r2SCAN+rVV10 gives Bi3InTe6 (Cmc21) a calculated least direct gap of 0.70 eV and a calculated band gap with spin-orbit coupling of 0.19 eV. r2SCAN+rVV10 gives Br2 F4 Ir1 Tl2 (C2/m) a calculated least direct gap of 0.54 eV. r2SCAN+rVV10 predicts that Au2 Cs2 S1 Se1 (Amm2) has a calculated least direct gap of 2.30 eV and a calculated band gap with spin-orbit coupling of 1.96 eV. HSE predicts that huntite-type ytterbium aluminum borate has a calculated least direct gap of 3.96 eV. HSE gives Ca2 La1 O6 Sb1 (R$\bar{3}$) a calculated least direct gap of 6.00 eV, a calculated band gap with spin-orbit coupling of 5.62 eV and a calculated least direct gap with spin-orbit coupling of 6.00 eV. HSE predicts that Cs1 O2 Sc1 (C2/c) has a calculated least direct gap of 4.77 eV. HSE predicts that O5 Ta1 Te1 (P1) has a calculated least direct gap of 3.47 eV, a calculated band gap with spin-orbit coupling of 3.38 eV and a calculated least direct gap with spin-orbit coupling of 3.38 eV. HSE predicts that As1 Br6 Cs1 Sn1 (P312) has a calculated least direct gap of 3.08 eV, a calculated band gap with spin-orbit coupling of 2.93 eV and a calculated least direct gap with spin-orbit coupling of 3.03 eV.